Computed values

[MPB, on r2SCAN with the gap of HSE06] GaSiO3 in C2/c, No. 15: min. wavelength for anomalous dispersion (negative β_2) in a waveguide = 705 nm
[MPB, on r2SCAN+rVV10 with the gap of HSE06] C in Immm, No. 71: min. wavelength for anomalous dispersion (negative β_2) in a waveguide = 1109 nm